Simulation summary

DFT (r2SCAN) gives aluminum in copper at 850 K a segregation free energy at grain boundaries (ΔF_seg) of -0.149 eV, a strongest segregation energy of -0.232 eV and a solute misfit volume of 2.638 Å³. DFT (r2SCAN) predicts that copper in cobalt at 650 K has a segregation free energy at grain boundaries (ΔF_seg) of -0.177 eV, a strongest segregation energy of -0.308 eV and a solute misfit volume of 0.328 Å³.